{"formula": "lanthanum yttrium cobalt germanide LaYCo2Ge4", "sg": "Amm2", "xc": "r2SCAN meta-GGA", "formation energy per atom [eV/atom]": -0.63}
{"formula": "indium zirconium fluoride InZrF5", "sg": "Imm2", "xc": "DFT (PBEsol)", "formation energy per atom [eV/atom]": -3.10}